Simulation summary

| crystal | space group | functional | result |
|---|---|---|---|
| NdCuSe2 | P21/c | r2SCAN | occupation n_5d per Nd atom 1.9; occupation n_3d per Cu atom 9.8; occupied Cu 3d band centre relative to the VBM -2.10 eV; occupation n_4p per Se atom 4.7; occupied Se 4p band centre relative to the VBM -3.03 eV |
| ordered ScHf0.5Zr0.5 | R3m | r2SCAN | occupation n_3d per Sc atom 1.8; normalized first moment of the occupied Sc 3d projected density of states about EF -1.01 eV; occupation n_5d per Hf atom 3.1; normalized first moment of the occupied Hf 5d projected density of states about EF -1.22 eV; occupation n_4d per Zr atom 3.2; normalized first moment of the occupied Zr 4d projected density of states about EF -1.18 eV |
| K2IrCl5·H2O | Pnma | r2SCAN | occupation n_3p per K atom 6.0; occupied K 3p band centre relative to the VBM -12.77 eV; occupation n_5d per Ir atom 7.4; occupied Ir 5d band centre relative to the VBM -2.02 eV; occupation n_2p per O atom 4.9; occupied O 2p band centre relative to the VBM -6.63 eV |
| FrP | P212121 | r2SCAN+rVV10 | occupation n_3p per P atom 3.9; occupied P 3p band centre relative to the VBM -2.74 eV |
| La2Ni4CuGa3 | P-4m2 | r2SCAN | occupation n_3d per Cu atom 9.7; normalized first moment of the occupied Cu 3d projected density of states about EF -3.00 eV; occupation n_4s per Ga atom 1.3; normalized first moment of the occupied Ga 4s projected density of states about EF -6.72 eV; occupation n_4p per Ga atom 2.4; normalized first moment of the occupied Ga 4p projected density of states about EF -2.71 eV |
| RbLaPtO3 | C2/m | r2SCAN | occupation n_5d per Pt atom 8.3; occupied Pt 5d band centre relative to the VBM -2.86 eV; occupation n_2p per O atom 4.9; occupied O 2p band centre relative to the VBM -3.55 eV |
| LaSc4Si4 | P212121 | r2SCAN | occupation n_5d per La atom 2.4; normalized first moment of the occupied La 5d projected density of states about EF -2.46 eV; occupation n_4f per La atom 0.2; normalized first moment of the occupied La 4f projected density of states about EF -1.78 eV; occupation n_3d per Sc atom 1.8; normalized first moment of the occupied Sc 3d projected density of states about EF -1.77 eV |
| Ba3ScMo2O9 | Cm | r2SCAN+U | occupation n_5p per Ba atom 5.9; occupied Ba 5p band centre relative to the VBM -12.02 eV; occupation n_3d per Sc atom 1.3; occupied Sc 3d band centre relative to the VBM -3.93 eV; occupation n_4d per Mo atom 3.6; occupied Mo 4d band centre relative to the VBM -4.43 eV |
| SrLaPd2P2 | P-3m1 | r2SCAN | occupation n_5d per La atom 2.0; occupation n_4f per La atom 0.2; normalized first moment of the occupied La 4f projected density of states about EF -1.87 eV; occupation n_4d per Pd atom 9.3; normalized first moment of the occupied Pd 4d projected density of states about EF -3.23 eV; occupation n_3p per P atom 4.1 |
| ScZr4TiSi4 | P4/m | r2SCAN | occupation n_3p per Si atom 3.0; normalized first moment of the occupied Si 3p projected density of states about EF -3.01 eV |
| ordered Hf0.5Zr0.5O2 | P21 | r2SCAN | occupation n_5d per Hf atom 1.6; occupied Hf 5d band centre relative to the VBM -3.39 eV; occupation n_4d per Zr atom 1.7; occupied Zr 4d band centre relative to the VBM -3.35 eV; occupation n_2p per O atom 4.9; occupied O 2p band centre relative to the VBM -2.35 eV |
| CaAu4Zn | Cmcm | r2SCAN | occupation n_5d per Au atom 9.8; normalized first moment of the occupied Au 5d projected density of states about EF -4.51 eV; occupation n_3d per Zn atom 10; normalized first moment of the occupied Zn 3d projected density of states about EF -7.62 eV |
| Pd9AuSb2 | P4/mmm | r2SCAN | occupation n_5p per Sb atom 3.0; normalized first moment of the occupied Sb 5p projected density of states about EF -4.81 eV |
| AgBr2Cl | Cm | r2SCAN+rVV10 | occupation n_4d per Ag atom 9.9; occupied Ag 4d band centre relative to the VBM -2.59 eV; occupation n_4p per Br atom 5.1; occupied Br 4p band centre relative to the VBM -2.70 eV; occupation n_3p per Cl atom 5.4; occupied Cl 3p band centre relative to the VBM -3.23 eV |
| CeBeSc2N4 | Cmcm | r2SCAN | occupation n_2p per N atom 4.1; occupied N 2p band centre relative to the VBM -2.50 eV |
| TaPt2Se3 | P21/m | r2SCAN+rVV10 | occupation n_5d per Pt atom 8.8; normalized first moment of the occupied Pt 5d projected density of states about EF -3.56 eV; occupation n_5d per Ta atom 3.9; normalized first moment of the occupied Ta 5d projected density of states about EF -3.48 eV; occupation n_4p per Se atom 4.3; normalized first moment of the occupied Se 4p projected density of states about EF -3.77 eV |
| ordered Rb0.5K0.5AsS2 | C2 | r2SCAN+rVV10 | occupation n_4p per As atom 2.7; occupation n_3p per S atom 4.7; occupied S 3p band centre relative to the VBM -2.06 eV |
| GaSbO4 | I41md | r2SCAN | occupation n_4s per Ga atom 0.5; occupied Ga 4s band centre relative to the VBM -6.29 eV; occupation n_4p per Ga atom 0.7; occupied Ga 4p band centre relative to the VBM -4.05 eV; occupation n_5s per Sb atom 0.7; occupied Sb 5s band centre relative to the VBM -8.60 eV |
| K2BaThO4 | P2/m | r2SCAN | occupation n_5f per Th atom 0.7; occupied Th 5f band centre relative to the VBM -0.99 eV; occupation n_2p per O atom 5.0; occupied O 2p band centre relative to the VBM -1.26 eV |
| Ac3InGa5O14 | P321 | r2SCAN | occupation n_2p per O atom 4.9; normalized first moment of the occupied O 2p projected density of states about EF -1.72 eV |
| Sr8Ag2Zn | Cm | r2SCAN | occupation n_4d per Ag atom 9.9; normalized first moment of the occupied Ag 4d projected density of states about EF -4.91 eV; occupation n_3d per Zn atom 10; normalized first moment of the occupied Zn 3d projected density of states about EF -7.19 eV |
| SrAlSn2 | P21/m | r2SCAN | occupation n_3p per Al atom 2.3; normalized first moment of the occupied Al 3p projected density of states about EF -3.88 eV; occupation n_5s per Sn atom 1.5; normalized first moment of the occupied Sn 5s projected density of states about EF -7.59 eV; occupation n_5p per Sn atom 3.0; normalized first moment of the occupied Sn 5p projected density of states about EF -2.89 eV |
| Ti5Pt | Cmmm | r2SCAN | occupation n_3d per Ti atom 2.9; normalized first moment of the occupied Ti 3d projected density of states about EF -1.27 eV; occupation n_5d per Pt atom 8.9; normalized first moment of the occupied Pt 5d projected density of states about EF -4.31 eV |
| Ni5Ga2Al | I4/mmm | r2SCAN | occupation n_3p per Al atom 2.4; normalized first moment of the occupied Al 3p projected density of states about EF -4.17 eV |